orthorhombic PdGe | PET-OMat-S (machine-learned potential) | unit cell volume 133.0 Å³ | number of formula units Z 4
LiCu2Sb [I4/mmm] | r²SCAN | unit cell volume 120.1 Å³ | number of formula units Z 2
SiGe₅P₈ [Pm] | MACE-MPA-0 (machine-learned potential) | unit cell volume 316.0 Å³ | number of formula units Z 1
Sc4NiIr3 [I4/mmm] | PET-OMat-S (machine-learned potential) | unit cell volume 266.6 Å³ | number of atoms in the cell 16
HgRb [P1̄] | GGA-PBEsol | unit cell volume (8 atoms) 324.9 Å³
In₂CS [R3m] | PET-MAD-S 1.6 (machine-learned potential) | unit cell volume (hexagonal axes, 12 atoms) 250.8 Å³
CuAl₂ [Immm] | EAM (force field) (remark: doubtful: it relaxed to a cell whose proportions differ from the given one's by over 8%) | unit cell volume 82.32 Å³ | number of atoms in the cell 6 | volume per atom 13.72 Å³
UNaKF₆ [P3̄] | r²SCAN+U | unit cell volume 260.8 Å³ | number of atoms in the cell 18
Fe₅Na₂F₁₂ [P1̄] | r²SCAN+U | unit cell volume 263.3 Å³ | number of formula units Z 1
Zn₃Hg₂MgTe₆ [P3m1] | r²SCAN | unit cell volume (Z = 1) 380.3 Å³
Rh₂Ti₂Y [I4/mmm] | PET-OMAD-S (machine-learned potential) | unit cell volume (Z = 2) 185.0 Å³ | volume per atom 18.50 Å³
HfBa₃O₅ [I4/mcm] | HSE | unit cell volume (Z = 4) 673.2 Å³ | volume per atom 18.70 Å³
MgYPO₂N₂ [Pnma] | r²SCAN | unit cell volume 341.0 Å³ | number of atoms in the cell 28
Bi₂Ca₂RbCs [P4mm] | GGA-PBEsol | unit cell volume 256.8 Å³ | number of atoms in the cell 6
AuAg₂KO₂ [Ibam] | r²SCAN | unit cell volume (24 atoms) 429.6 Å³
AlCuNiRu [P4mm] | RPBE | unit cell volume 51.30 Å³ | number of formula units Z 1 | volume per atom 12.82 Å³
BiLa₆S₁₂ [R3̄] | GGA-PBEsol | unit cell volume (hexagonal axes, 57 atoms) 1519 Å³
Cs₂SeO₃ [P3̄m1] | r²SCAN | unit cell volume (Z = 2) 302.0 Å³ | volume per atom 25.17 Å³
GdFeO3-type PaNaO₃ | r²SCAN | unit cell volume (20 atoms) 289.8 Å³
ZnInAlTe4 [I-4] | PET-OMAD-S (machine-learned potential) | unit cell volume 440.9 Å³ | number of formula units Z 2 | volume per atom 31.49 Å³
Ga2S3 [I41md] | HSE | unit cell volume 493.2 Å³ | number of formula units Z 4
Y₃Si₆N₁₁ [P4bm] | r²SCAN | unit cell volume 475.2 Å³ | number of formula units Z 2
zinc-blende GaSb [F4̄3m] | GGA-PBEsol | unit cell volume 228.6 Å³ | number of atoms in the cell 8
InRh₂Mg [Fm3̄m] | LDA | unit cell volume (Z = 4) 240.2 Å³ | volume per atom 15.01 Å³
PtRu [R3̄m] | r²SCAN | unit cell volume (hexagonal axes, 12 atoms) 173.3 Å³
Ru₆Mo₂CrSi₃ [Immm] | GGA-PBEsol | unit cell volume (24 atoms) 317.5 Å³
TbRhP [P-6m2] | r²SCAN | unit cell volume 55.80 Å³ | number of formula units Z 1
Th₂AsN₂ [C2/m] | r²SCAN | unit cell volume 441.4 Å³ | number of atoms in the cell 20 | volume per atom 22.07 Å³
Hg4I7Br [Pmm2] | r²SCAN+D3 | unit cell volume (12 atoms) 479.8 Å³
NiVCl6 [R-3] | r²SCAN+U | unit cell volume (hexagonal axes, 24 atoms) 499.4 Å³ | volume per atom 20.81 Å³
WMoNa₄O₈ [F4̄3m] | r²SCAN | unit cell volume 746.0 Å³ | number of formula units Z 4 | volume per atom 13.32 Å³
RuZrPb₂O₆ [P4/mmm] | GGA-PBEsol | unit cell volume (10 atoms) 131.7 Å³ | volume per atom 13.17 Å³